DFT results

tetragonal Fr2BaCl4 in I4/mmm by DFT-PBEsol → E_f -2.17 eV atom⁻¹
Cu2Ga2STe3 in Pc, P1 order with 42% unlike pairs by MACE-MPA-0 (machine-learned potential) → E_f -0.35 eV atom⁻¹
monoclinic Sc3MoN4 in P2/c by DFT-HSE06 → E_f -1.67 eV atom⁻¹
tetragonal Nb2Ga in I4/mmm by r²SCAN-L → E_f -0.21 eV atom⁻¹
monoclinic MgSiPAs in Cc by DFT-PBEsol → E_f -0.35 eV atom⁻¹
hexagonal Zr3IrCoNiAl3 in P-62m by DFT-r2SCAN → E_f -0.76 eV atom⁻¹
trigonal Sb7AlN4P4 in P3m1 by DFT (LDA) (remark: doubtful: it includes the strain energy of another functional's geometry) → E_f 0.26 eV atom⁻¹
hexagonal Mg3Sc3Cu2 in P-62m by optB88-vdW → E_f -0.14 eV atom⁻¹
tetragonal GaAlSb2 in P-4m2 by DFT-r2SCAN → E_f -0.25 eV atom⁻¹
orthorhombic Tl2PdS2 in Cmc2_1 by DFT (LDA) (remark: doubtful: it includes the strain energy of another functional's geometry) → E_f -0.33 eV atom⁻¹
orthorhombic V3Nb3Pt2 in Pmm2 by MACE-MPA-0 (machine-learned potential) → E_f -0.37 eV atom⁻¹
orthorhombic Na5NbS4Cl2 in Amm2 by r²SCAN+rVV10 → E_f -1.55 eV atom⁻¹
tetragonal LaMnRuAs2 in I-4m2 by DFT-r2SCAN → E_f -0.86 eV atom⁻¹
tetragonal ZrSiO4 in I4_1/amd by DFT-HSE06 → E_f -3.29 eV atom⁻¹ [experimental value: formation enthalpy = -2033.4 kJ/mol (zircon, 298 K)]
rhombohedral LiBiSe2 in R-3m by DFT-r2SCAN → E_f -0.82 eV atom⁻¹
orthorhombic Rb2KGaBi2 in Ibam by r²SCAN+rVV10 → E_f -0.44 eV atom⁻¹